Simulation summary

We ran DD-RSH-CAM on a v_{S} center in AlBeLa3S7 [P63, no. 173] (6c (0.11, 0.59, 0.28)) (remark: further charges may be stable) and found that its (+2/+1) thermodynamic transition level above the valence band edge is 2.51 eV, its (+2/+1) thermodynamic transition level below the conduction band edge is 0.81 eV, its (+1/0) thermodynamic transition level above the valence band edge is 2.92 eV and its (+1/0) thermodynamic transition level below the conduction band edge is 0.41 eV.